## orthorhombic As4BaNi2 [Immm]
DFT-r2SCAN results
unscreened intraband plasma energy: 2.95 eV
minimum unscreened plasma energy over polarizations: 2.38 eV
lowest plasmon excitation energy: 13.29 eV
quasi-static Q_LSPR (−ε1/ε2) at 633 nm: 0.04
solar absorptance of an opaque sample: 49 %
visible light transmittance of a 10 nm film: 31 %

## CeIrGeH [P-6m2]
DFT-r2SCAN results
unscreened intraband plasma energy: 3.86 eV
minimum unscreened plasma energy over polarizations: 1.55 eV
lowest plasmon excitation energy: 15.29 eV
quasi-static Q_LSPR (−ε1/ε2) at 633 nm: 0.31
solar absorptance of an opaque sample: 43 %
visible light transmittance of a 10 nm film: 33 %

## monoclinic Bi5O12Sb2 [C2/m]
DFT-r2SCAN results
unscreened intraband plasma energy: 1.69 eV
minimum unscreened plasma energy over polarizations: 0.86 eV
lowest plasmon excitation energy: 1.16 eV
onset of interband transitions: 0.60 eV
spectral width of the transmission window above the plasmon: 0.00 eV
solar absorptance of an opaque sample: 81 %

## W2RhPt [Pmm2]
DFT-r2SCAN results
unscreened intraband plasma energy: 5.73 eV
minimum unscreened plasma energy over polarizations: 4.37 eV
lowest plasmon excitation energy: 14.23 eV
solar absorptance of an opaque sample: 40 %
visible light transmittance of a 10 nm film: 18 %
width of the energy range where the principal components of Re ε differ in sign: 0.00 eV